Calculated properties

P-4m2 InGaP2(100) [zincblende (110)] on C2/c ZrMo2O8(001) | r2SCAN+rVV10 | work of separation 0.62 J/m² | shortest distance across 1.97 Å | interface dipole 0.08 eV
Cu2SiS3 (space group Cmc21) | r²SCAN | thermal pressure at 300 K (a) 2.9 MPa/K | thermal pressure at 300 K (b) 3.0 MPa/K | thermal pressure at 300 K (c) 2.7 MPa/K
CsV$_{8}$MoSn$_{6}$Sb$_{5}$ (space group Cmmm) | r2SCAN+rVV10 | density 6.75 g/cm³ | energy above competing phases 25 meV/atom | cohesive energy 4.08 eV/atom | states at Fermi level 0.19 per eV per atom
AsTe$_{3}$ (space group R-3m) | r2SCAN+rVV10 | states at the Fermi level per eV per atom of its element (As 4s) 0.049 | states at the Fermi level per eV per atom of its element (As 4p) 0.38 | states at the Fermi level per eV per atom of its element (Te 5s) 0.033 | states at the Fermi level per eV per atom of its element (Te 5p) 0.50